Calculated properties

Calculations on Cr2P4O13 (P21/c) with r2SCAN+U yield a thermal-conductivity-weighted median phonon mean free path Λ50 at 600 K (Boltzmann transport, r2SCAN with Hubbard U) of 12.4 nm and a r2SCAN+U BTE 4ph share of heat-carrying phonon scattering at T = 600 K of 28.5 %.